DFT results

crystal & symmetry & case & functional & remark & work function [eV] \\
\hline
Sr$_2$F$_5$ & Ibam, No. 72 & (121) facet & r2SCAN & - & 8.34 \\
MoCr$_2$C & Cmcm, No. 63 & (023) facet, no spin & r2SCAN & - & 4.62 \\
CoZn3 & P63/mmc & (10-10) surface & r2SCAN+rVV10 & - & 4.54 \\
(100)-oriented perovskite LaPdO3 surface & - & top layer 2 O, then La & r2SCAN & - & 5.32 \\
Mo$_2$Ga$_2$C & P6$_3$/mmc, No. 194 & (10$\bar{1}$2) facet, Mo termination above Ga & r2SCAN & - & 3.94 \\
ZrSn$_2$ & Fddd, No. 70 & (131) facet & r2SCAN & - & 4.16 \\
La3Co2Al3 & C2/m & (001) surface, ending in La over Co & r2SCAN & - & 2.25 \\
Ti$_3$N & P6$_3$22, No. 182 & (0001) facet, a half-occupied layer of N termination above 3 Ti & r2SCAN & - & 4.62 \\
Sr2NiPd3 & R-3m & (0001) surface, no spin & r2SCAN & - & 2.45 \\
Ba$_2$Fe$_2$N$_3$ & Cmce, No. 64 & (010) facet, a half-occupied layer of N termination above Ba & r2SCAN & - & 2.65 \\
VCr & Fd$\bar{3}$m, No. 227 & (111) facet, 6.6 Å film & HSE06 & - & 4.26 \\
Heusler Co$_2$MnSb & - & (100) facet, a half-occupied layer of MnSb termination above 2 Co & r2SCAN & - & 4.12 \\
NbMoS$_4$ & - & 2D form, +1% biaxial strain in its plane & LDA & - & 6.31 \\
NdMgPt & P$\bar{6}$2m, No. 189 & (11$\bar{2}$0) facet, a half-occupied layer of Mg termination above 2 Nd & r2SCAN & - & 2.76 \\
NaAu$_2$Si & Pnma, No. 62 & (201) facet & r2SCAN & - & 4.01 \\
Ti4Mo & P21/m & (100) surface, 8.9 Å film & HISS & - & 3.86 \\
RaNbO$_3$ & Pm$\bar{3}$m, No. 221 & (111) facet & r2SCAN & - & 2.84 \\
EuCo$_2$Al$_9$ & P6/mmm, No. 191 & (10$\bar{1}$0) facet, EuAl termination above 2 Al & r2SCAN & - & 3.87 \\
Hf$_2$Co$_2$Zn & Immm, No. 71 & (010) facet, 10.3 Å film & mBEEF & - & 4.02 \\
Mg$_3$MnNi$_2$ & Fd$\bar{3}$m, No. 227 & (111) facet, a half-occupied layer of Mn termination above 3 Mg & r2SCAN & - & 3.35 \\
Ti$_2$Pd$_3$ & Cmcm, No. 63 & (100) facet, 21.1 Å film & r2SCAN & - & 4.77 \\
hexagonal Mg$_2$Ni & - & (10$\bar{1}$5) facet, no spin & r2SCAN & - & 3.80 \\
TiCu$_3$ & Pmmn, No. 59 & (100) facet & r2SCAN & - & 4.63 \\
InBi & - & (010)-oriented slab, about 8 Å thick (on the ordered crystal's own axes) & TASK & doubtful: the run may have ended in a false, metastable or unconverged electronic or spin state & 4.00 \\